First-principles data

At the DFT-r2SCAN level, NbMoN₂ (No. 44) shows a cell volume (Z = 2) of 83.62 Å³.